First-principles data

## monoclinic AgBiO2 (No. 11), at 300 K
r2SCAN+rVV10 results
50% thermal conductivity accumulation frequency at 100 nm grain size: 44 1/cm
90% thermal conductivity accumulation frequency at 100 nm grain size: 215 1/cm

## Sr6ScAl(BO3)6 (R-3)
DFT (r2SCAN) results
pressure coefficient of the band gap dE_g/dP: 32.8 meV/GPa
computed derivative of the band gap with respect to ln V: -3.20 eV
computed hydrostatic deformation potential of the lowest direct gap (dE/d ln V): -3.41 eV
bulk modulus of elasticity: 97.5 GPa

## monoclinic TlGeCl2F (No. 11)
r2SCAN+rVV10 results
m*_DOS (electrons): 1.1 m_e
NC (300 K): 3.1e+19 per cm³
energy offset of the second conduction band from the first: 0.58 eV
valence-band hole effective mass: 2.9 m_e
hole density-of-states effective mass: 4.9 m_e
effective density of states for holes at T = 300 K: 2.8e+20 per cm³

## monoclinic CuAlTeS (No. 9)
r2SCAN+rVV10, without spin-orbit coupling, averaged at 300 K, over all directions results
mean hole effective mass mh*: 0.57 m_e

## orthorhombic Gd2Mo3O12 (gadolinium molybdate) (No. 32)
DFT (r2SCAN) results
root-mean-square displacement of Gd along one axis at 0 K: 0.033 Å
root-mean-square displacement of Mo along one axis at 0 K: 0.036 Å
root-mean-square displacement of O along one axis at 0 K: 0.068 Å

## glassy IGZO (In:Ga:Zn = 57:33:10)
r2SCAN+rVV10 results
remark: a learned potential made the glass; this method failed its lab check; its conductivities tend to be low
kAF (T = 300 K): 0.768 W/m·K
thermal diffusivity D at T = 300 K: 0.305 mm²/s

## HgCdS2 (R3m)
r2SCAN and r2SCAN+rVV10 results
low-frequency dielectric constant: 15

## Nb2Cu2GeSi (P4mm)
DFT (r2SCAN) results
real permittivity ε′ at 633 nm: 4.6
ε2 at 633 nm: 23

## trigonal Ta2WSnS8 (No. 156)
rVV10 results
near-Fermi-level density of states (DOS, window half-width ≈ 0.4 eV): 0.393 states/eV per atom

## hexagonal Y3Pt2ZnIn3 (No. 189)
DFT (r2SCAN) results
In 5s orbital occupancy per atom: 1.2
band center ε_5s − EF of occupied In states: -5.93 eV
In 5p orbital occupancy per atom: 2.5
band center ε_5p − EF of occupied In states: -2.70 eV

## tetragonal CaHfIr2Al (No. 119)
DFT (r2SCAN) results
principal EFG component Vzz at the Ca site: 2.62 ×10²¹ V/m²
asymmetry parameter of the electric field gradient at Ca: 0.00
unsigned quadrupole coupling constant (QCC) of Ca: 2.59 MHz
highest Ca NQR frequency: 0.555 MHz
asymmetry parameter of the electric field gradient at Hf: 0.00

## tetragonal TiTaNiGe5 (No. 123)
DFT (r2SCAN) results
volume per atom: 16 A^3/atom

## monoclinic K2HfCl2I4 (No. 12)
HLE16 results
computed bandgap energy: 2.3 eV

## (10-11) trigonal BaZnMnF6 surface (No. 149), outermost layer F, subsurface F and Zn, from the bulk band edges
hybrid DFT (HSE06) results
E_vac − E_CBM: 2.0 eV

## rhombohedral Th2SI2 (No. 166)
rev-vdW-DF2 results
magnetic moment per atom: 0.0 μB/atom

## monoclinic ordered Ba0.5Sr0.5Sn2 (No. 10)
DFT (r2SCAN) results
remark: metallic, and in good metals electrons carry most of the heat
K/μ: 1.73
longitudinal wave speed cL: 3.45 km/s
shear-wave speed cs: 1.97 km/s
average elastic wave velocity vm: 2.19 km/s
Debye temperature (ΘD): 200 K
theoretical minimum κL: 0.39 W/m·K

## tetragonal Y2NiN2 (No. 139)
DFT (PBEsol) results
remark: doubtful
direction-averaged ωp: 1.974 eV
in-plane Drude plasma frequency: 1.560 eV
ωp ∥ c: 2.614 eV
ρ0λ averaged over transport directions: 45.73 10⁻¹⁶ Ω m²
bulk resistivity × MFP, c direction: 26.83 10⁻¹⁶ Ω m²

## monoclinic K2U2HfTe6 (No. 12)
r2SCAN+rVV10 results
volume magnetization μ0M: 0.17 T
spin polarization at the Fermi level: 100 %

## Na2TiSnF8 (Cmmm), 119Sn Mössbauer spectrum
DFT (r2SCAN) results
isomeric shift of Sn referred to CaSnO3 or SnO2: 4.34 mm/s
nuclear quadrupole splitting of Sn: 1.97 mm/s
principal EFG component Vzz at the Sn site: -23.4 ×10²¹ V/m²
asymmetry parameter of the electric field gradient at Sn: 0.30

## Sc3CoPd2 (P4/mmm)
DFT (r2SCAN) results
E_form: -0.7 eV/atom

## orthorhombic Ti2SnMoS8 (No. 25)
r2SCAN+rVV10 results
E_form: -0.9 eV/atom

## BaRuV2O8 (C2/m)
DFT (r2SCAN) results
bulk modulus of elasticity: 45.6 GPa

## Ca3Si2O7 (P21/c), electrons
r2SCAN+SOC results
S at carrier concentration 1e+18 cm⁻³ and T = 300 K: -415 uV/K
S at carrier concentration 1e+19 cm⁻³ and T = 300 K: -223 uV/K
S at carrier concentration 1e+20 cm⁻³ and T = 300 K: -73 uV/K

## (100) monoclinic Nd2Ta2O7Cl2 surface (No. 12), outermost layer Cl (out of OCl), subsurface Nd, O (out of OCl) and O, from the bulk band edges
DFT (r2SCAN) results
remark: 4f levels left out
valence band maximum below the vacuum level: 8.1 eV

## tetragonal La2PtZn3Ga4 (No. 115)
DFT (r2SCAN) results
ε2 at 3 eV excluding the intraband (Drude) term: 11
ε2 at 5 eV excluding the intraband (Drude) term: 8.6

## triclinic Hf2TiMo3N6 (No. 1), Ti_Mo^× (site 2 of 3), 36-atom cell, from the pure elements
DFT (PBEsol) results
energy of formation: -2.0 eV

## SrGa2B2N (I4/mmm)
hybrid DFT (HSE06) results
volume per atom: 14 A^3/atom

## tetragonal ordered ZnS0.2Te0.8 (No. 82)
hybrid DFT (HSE06) results
volume per atom: 27 A^3/atom

## monoclinic Fe2Rh4Ir3 (No. 12)
DFT (r2SCAN) results
Fe 3d orbital occupancy per atom: 6.4
band center ε_3d − EF of occupied Fe states: -3.60 eV
Rh 4d orbital occupancy per atom: 8.2
band center ε_4d − EF of occupied Rh states: -3.12 eV
Ir 5d orbital occupancy per atom: 7.9
band center ε_5d − EF of occupied Ir states: -3.57 eV

## orthorhombic ScCrO2Cl2 (No. 25)
r2SCAN+U+rVV10 results
E_above_hull: 53 meV/atom
ρ_calc: 3.24 g/cm^3

## tetragonal U2Co2Al (No. 127)
DFT (r2SCAN) results
E_form: -0.1 eV/atom

## SiGe(001) covered by V3Ir
r2SCAN with HSE06 band edges results
remark: this method failed its lab check
n-type SBH: 0.75 eV
p-type SBH: 0.28 eV